crystal & method & remark & result \\
\hline
HfS2/SnSb2Te4 heterobilayer & r2SCAN+rVV10 with HSE06 band edges & unreliable, as it has next to no gap & conduction band discontinuity ΔE_c (positive if higher in HfS2) -0.255 eV \\
PtSSe/MoTe2 heterobilayer & r2SCAN+rVV10 with HSE06 band edges & - & conduction band discontinuity ΔE_c (positive if higher in PtSSe) -0.123 eV \\